Calculated properties

HgIn2ThBr6 [P1, #1] by r²SCAN+rVV10 => avg. Bader vol. (Hg) 32.3 Å³, avg. Bader vol. (In) 26.8 Å³, avg. Bader vol. (Th) 21.2 Å³, avg. Bader vol. (Br) 37.5 Å³
Y5Te2 [C2/c] by r²SCAN+rVV10 => avg. Bader vol. (Y) 26.6 Å³, avg. Bader vol. (Te) 41.0 Å³
Sr3Sc2In9 [Immm, #71] by DFT (r2SCAN) => avg. Bader vol. (Sr) 21.3 Å³, avg. Bader vol. (Sc) 14.7 Å³, avg. Bader vol. (In) 32.6 Å³
Y2Pt3CuGe4 [P-4m2] by DFT (r2SCAN) => avg. Bader vol. (Y) 15.6 Å³, avg. Bader vol. (Pt) 23.7 Å³, avg. Bader vol. (Cu) 14.1 Å³, avg. Bader vol. (Ge) 16.2 Å³
BaTi3Bi4 [Fmmm, #69] by r²SCAN+rVV10 => avg. Bader vol. (Ba) 28.1 Å³, avg. Bader vol. (Ti) 13.3 Å³, avg. Bader vol. (Bi) 35.1 Å³
WFeRuIr [Pmmm, #47] by DFT (r2SCAN) => avg. Bader vol. (W) 13.2 Å³, avg. Bader vol. (Fe) 10.1 Å³, avg. Bader vol. (Ru) 14.7 Å³, avg. Bader vol. (Ir) 17.3 Å³
Sr2Pt4SnSi3 [P-4m2, #115] by DFT (r2SCAN) => avg. Bader vol. (Sr) 17.1 Å³, avg. Bader vol. (Pt) 24.8 Å³, avg. Bader vol. (Sn) 18.5 Å³, avg. Bader vol. (Si) 14.2 Å³
ZrCo3Ga2 [P-3m1, #164] by DFT (r2SCAN) => avg. Bader vol. (Zr) 12.5 Å³, avg. Bader vol. (Co) 13.5 Å³, avg. Bader vol. (Ga) 13.2 Å³